First-principles data

[r2SCAN with HSE06 band edges] Ir1 S1 Sb1 in Pbca, Ir monovacancy (VIr), under the most favorable growth conditions for the defect: defect formation energy at mid-gap = 1.98 eV
[r2SCAN+rVV10 with HSE06 band edges] I5 Rb3 Tl2 in C2/m, F-on-I substitution (FI), 4i site, fractional coordinates 0.2, 0, 0.31, growth regime where this defect forms most readily (remark: further charges may be stable): defect formation energy at mid-gap = 0.71 eV
[r2SCAN with HSE06 band edges] Mg2SiSe4 in Pnma, N on Se's site, site 4c at 0.07 0.25 0.74, in the growth that favours it most (remark: further charges may be stable): defect formation energy at mid-gap = 1.85 eV
[r2SCAN with HSE06 band edges] tetragonal dysprosium orthoniobate, antisite Nb on the Dy sublattice (NbDy), under the most favorable growth conditions for the defect (remark: further charges may be stable): defect formation energy at mid-gap = -0.69 eV